Compound	Symmetry	Theory	Result
Ca₂Rh₃Mg	R-3m	r2SCAN	unit cell volume (hexagonal axes, 18 atoms) 333.1 Å³
LuFe2CrO6	P1	r²SCAN+U	unit cell volume (60 atoms) 632.4 Å³
CsKGa2Pb2	P4mm	PET-OMat-S (machine-learned potential)	unit cell volume (6 atoms) 218.0 Å³
Cs₃AgSi₄	Pmmn	r2SCAN	unit cell volume (16 atoms) 571.7 Å³
Ni₃TeO₆	R3	r²SCANh	unit cell volume (hexagonal axes) 308.4 Å³; number of formula units Z 3
BaCaTi2O6	P4/mmm	rigid-ion Morse (force field)	unit cell volume 121.1 Å³; number of formula units Z 1
Ga3Al2AsP4	Imm2	PET-OMat-S (machine-learned potential)	unit cell volume 428.0 Å³; number of formula units Z 2
Zr₂AlSi₂	P4/mbm	PBE	unit cell volume (10 atoms) 173.3 Å³
Ag2HgGeSe3S	Cm	r²SCAN+rVV10	unit cell volume (Z = 2) 399.2 Å³; volume per atom 24.95 Å³
NbReS2Se2	P-6m2	rev-vdW-DF2	unit cell volume (Z = 1) 119.0 Å³
HgZnSe₂	P3m1	Stillinger-Weber (force field)	unit cell volume 101.1 Å³; number of formula units Z 1; volume per atom 25.27 Å³
W₂TiMoS₈	Pmm2	rev-vdW-DF2	unit cell volume 217.9 Å³; number of formula units Z 1; volume per atom 18.16 Å³
ZnBeF₄	I-4	r2SCAN	unit cell volume 193.6 Å³; number of formula units Z 2
SrPbO₂	Pmc2₁	rVV10	unit cell volume (8 atoms) 144.7 Å³; volume per atom 18.09 Å³
MgSn₃O₄	P2₁/m	PBEsol	unit cell volume 244.9 Å³; number of atoms in the cell 16; volume per atom 15.30 Å³
CSi₉	I-4	GFN1-xTB (tight binding)	unit cell volume 385.5 Å³; number of formula units Z 2
CuAl₃	Pm-3n	TM	unit cell volume (Z = 2) 117.5 Å³
Rb₂Sn₂O₃	R-3m	vdW-DF-cx	unit cell volume (hexagonal axes) 482.2 Å³; number of formula units Z 3
LiLa₄CoO₈	Cmmm	PBE	unit cell volume 365.1 Å³; number of formula units Z 2
cubic CaTiO₃	-	PBEsol	unit cell volume 57.00 Å³; number of atoms in the cell 5
Eu₂CrTaO₆	Fm-3m	HSE06	unit cell volume 489.6 Å³; number of formula units Z 4; volume per atom 12.24 Å³
GeSeTe	P3m1	r²SCAN+rVV10	unit cell volume 72.29 Å³; number of formula units Z 1
CaCuH	R-3m	r2SCAN	unit cell volume (hexagonal axes) 292.9 Å³; number of formula units Z 6
SeS₂	R-3m	rev-vdW-DF2	unit cell volume (hexagonal axes) 193.1 Å³; number of atoms in the cell 9